DFT results

r2SCAN run on Rb3PdH5 [P4/mbm, no. 127] finished: unit-cell volume (18 atoms) = 359.6 Å³
PBE run on Sn2STe [C2/m] finished: unit-cell volume = 708.5 Å³, number of formula units Z = 6, volume per atom = 29.52 Å³
PBE+U run on Tb3Gd2Pt3 [P6_3/mcm, no. 193] finished: unit-cell volume (Z = 2) = 393.8 Å³
PET-MAD-S 1.6 (machine-learned potential) run on RbKAu2 [Amm2] finished: unit-cell volume = 272.8 Å³, number of formula units Z = 2
r2SCAN+U run on Fe2OF3 [Amm2, no. 38] finished: unit-cell volume (12 atoms) = 139.2 Å³, volume per atom = 11.60 Å³
r2SCAN run on La3PdIn [Pm-3m] finished: unit-cell volume (5 atoms) = 177.5 Å³
r2SCAN run on CoNi3 [P6_3/mmc, no. 194] finished: unit-cell volume (Z = 2) = 84.72 Å³
r2SCAN+rVV10 run on Rb2KAcCl6 [Fm-3m, no. 225] finished: unit-cell volume (Z = 4) = 1525 Å³, volume per atom = 38.12 Å³
rVV10 run on fcc Ar [Fm-3m] finished: unit-cell volume (4 atoms) = 136.5 Å³, volume per atom = 34.11 Å³
r2SCAN+rVV10 run on YbHg2In [Fm-3m, no. 225] finished: unit-cell volume (16 atoms) = 367.8 Å³, volume per atom = 22.99 Å³
rVV10 run on cubic silver molybdate finished: unit-cell volume (Z = 8) = 828.8 Å³
PET-OMat-S (machine-learned potential) run on AgLiWO4 [I-4, no. 82] finished: unit-cell volume (14 atoms) = 234.1 Å³
r2SCAN run on Ba2Pd6BSb [R-3m, no. 166] finished: unit-cell volume (hexagonal axes, 30 atoms) = 618.9 Å³
r2SCAN run on Fe2Ga2Ge [C2/m, no. 12] (remark: not the ground state) finished: unit-cell volume (10 atoms) = 148.2 Å³
r2SCAN+D3(BJ) run on WPtS2Te2 [P-6m2] finished: unit-cell volume = 132.0 Å³, number of atoms in the cell = 6
SevenNet-l3i5 (machine-learned potential) run on CsAcS2 [P6_3/mmc, no. 194] finished: unit-cell volume (8 atoms) = 285.1 Å³